Computed values

formula  symmetry  case  method  remark  result  experiment
Co6Ni5Ir  Cmmm  -  r²SCAN  -  formation energy from the elements 0.00 eV/atom  -
CsAgPuS3  Cmcm  -  r2SCAN+rVV10 shifted to the HSE06 gap  -  long-wavelength refractive index 2.57; clamped-ion dielectric permittivity ε(∞) 6.62; index of refraction n for 589 nm light 3.43; long-wavelength birefringence 0.555; birefringence (λ = 589 nm) 1.935; optical absorption edge at 1 μm⁻¹ (direct transitions only) 1.64 eV  -
cubic antiperovskite Mg3SbN  -  -  diffusion Monte Carlo on cohesion (with LDA's fixed nodes, against r2SCAN)  -  DMC correction to E_coh -0.13 eV/atom  -
PaHBr6  P-1  -  r2SCAN+rVV10 shifted to the HSE06 gap  -  589 nm refractive index along an indicatrix axis inclined at 39° to b 1.90; refractive index at 589 nm in a direction 32° from the a axis 2.05; 589 nm refractive index along an indicatrix axis inclined at 51° to b 2.18  -
NdBrCl2  No. 11  -  r2SCAN+rVV10 shifted to the HSE06 gap  -  refractive index at 589 nm in a direction 3° from the a axis 2.00; index of refraction at 589 nm almost perpendicular to the ab-plane 2.04; n_b(589 nm) 2.06  -
La2Y2Te7  No. 115  NM calculation  r2SCAN+rVV10  -  ρ_calc 6.39 g/cm³; cohesion energy 4.76 eV/atom; electronic density of states at the Fermi level N(E_F) 0.12 per eV per atom  -
LiTaO3  No. 62  external pressure of 12 GPa  HSE06+BSE  -  refractive index n at 589 nm with electron-hole interaction 2.422  LiTaO3 (R3c) at ambient pressure: refractive index 2.175 (single crystal, at 589 nm)
CsRbBr2  P-6m2  3 + 3 superlattice  HSE06  -  calculated bandgap 5.08 eV  -
SrCa2S3  P-3m1  at 600 K  r²SCAN  -  Λ_median of heat-carrying phonons 12 nm; median group speed of heat-conducting phonon modes 2.8 km s⁻¹; median phonon scattering time for heat-carrying modes 4.2 ps  -
ZnTe(110)/InAs(110) heterojunction  -  -  r2SCAN+rVV10 with dielectric-dependent hybrid r2SCAN band edges  this method missed its lab check  conduction-band edge of the film above that of the substrate 1.76 eV  -
K3VCl6  P21/c  -  r2SCAN+U+rVV10  -  m_e* (19° from a*) 20 m_e; effective electron mass in the b direction 35 m_e  -
Zr2TaC2  No. 15  -  r²SCAN  -  Δa/a (%) per 1% ΔV/V 0.28; relative change in lattice constant b (%) for a volume expansion of 1% 0.43; Δc/c_0 in percent at a ΔV/V_0 of 1% 0.28  -
TlBi(SO4)2  No. 148  -  r²SCAN  -  m*_DOS (electrons) 2.9 m_e; effective density of states in the conduction band at room temperature 1.3e+20 per cm³; E_CB2 − E_CB1 0.31 eV; m_h* 1.7 m_e; DOS effective mass m*_DOS (holes) 2.7 m_e; N_v at room temperature 1.1e+20 per cm³  -
FeAl  No. 63  -  HSE06  -  lowest ω_opt(Γ) (< 0 if imaginary) 107.1 cm-1  -
ZnO  -  Mo diffusing interstitially, wurtzite, charge state +3, unpaired electrons: 3  r²SCAN  In r2SCAN a form with the displaced host atom further from the guest, or the host further rearranged, lies up to 0.2 eV below the lowest compact form; this method missed its lab check  hopping barrier within the (0 0 1) plane 0.97 eV  -
In2SiO5  No. 62  -  r²SCAN  -  calculated bandgap 2.78 eV  -
CsK2CeBr8  No. 10  -  r2SCAN+rVV10  -  d_NN(Ce–Br) 2.78 Å; first-neighbor distance r(Br–Br) 2.92 Å; d_NN(K–Br) 3.25 Å; d_NN(Cs–Br) 3.68 Å  -
SrSnS3  No. 62  -  r²SCAN  -  frequency of the most intense IR-active phonon 174 cm-1; intensity of the strongest infrared line 709 km/mol; summed IR intensity ΣI_IR 2248 km/mol; highest longitudinal-optic (LO) polar mode frequency 343 cm-1  -
Co(O2)F2  No. 13  -  HSE06  -  calculated bandgap 4.39 eV  -
TlBa4Bi3O12  C2/m  -  r²SCAN  -  reflectance at a wavelength of 450 nm 16 %; reflectance at a wavelength of 550 nm 13 %; reflectance at a wavelength of 633 nm 12 %; reflectance at a wavelength of 650 nm 13 %  -
BaZnO2(10-10)/InGaSb2(100) [zincblende (110)]  -  -  r2SCAN+rVV10  -  work of separation 1.15 J/m²; closest atomic contact across the interface 1.86 Å; dipole-induced potential shift at the interface -0.797 eV  -
NiRu4Ir7  P-1  193Ir Mössbauer spectrum  r²SCAN  -  mean IS (vs. metallic Ir) 0.60 mm/s  -
CaHgSiO4·H2O  No. 9  -  r2SCAN shifted to the HSE06 gap  -  index of refraction at 589 nm almost perpendicular to the ab-plane 1.76; refractive index at 589 nm in a direction 5° from the a axis 1.80; n_b(589 nm) 1.86  -
PrNiO3  Pnma  -  r2SCAN+U  -  mean Bader charge on praseodymium atoms 2.23 e; mean Bader charge on nickel atoms 1.44 e; mean Bader charge on oxygen atoms -1.22 e  -
CsNaOsO4  No. 82  uniaxial strain ∥ [001]: +1%  HSE06  -  average electron effective mass 4.46 m_e  -
Ge2Te3  No. 166  (11-20) slab, 8.1 Å thick film  LDA  -  calculated bandgap 0.00 eV  -
RbAgCuBr6  No. 8  -  r2SCAN+rVV10  -  m*_DOS (electrons) 3.1 m_e; effective density of states in the conduction band at room temperature 1.4e+20 per cm³; separation between the lowest conduction band and the next one of the same spin 0.13 eV; m_h* 0.54 m_e; DOS effective mass m*_DOS (holes) 3.8 m_e; N_v at room temperature 1.9e+20 per cm³  -
TiNbB4  No. 71  -  r²SCAN  -  bulk modulus 280 GPa  -
Mo3N2Cl11  No. 29  -  r2SCAN+U+rVV10  -  average electron effective mass 23.00 m_e  -
ZnSe0.8125S0.1875/ZnSe interface, coherently strained to (001)-oriented GaAs  -  -  HSE06 with spin–orbit coupling  -  conduction-band edge of the second layer above that of the first layer -0.012 eV; valence-band edge of the first layer above that of the second layer -0.068 eV; calculated energy gap of the first layer 2.399 eV; calculated energy gap of the second layer 2.318 eV  -
ZnInON  Pmc21  -  r²SCAN  without LO-TO splitting  highest phonon wavenumber at q = 0 (without LO–TO splitting) 579 cm-1  -
Mg2Si2P3As  No. 5  Sb_{P} center (site 2 of 2), 1/12 substitution  HSE06  doubtful: it includes the strain energy of another functional's geometry  substitution energy 1.10 eV  -